DFT results

the RPA on a second structure type (on r2SCAN's orbitals) predicts that ZrRhAs (zirconium rhodium arsenide) [F-43m] has a RPA total energy of the ZrBeSi-type polymorph relative to this structure of 201 meV atom⁻¹.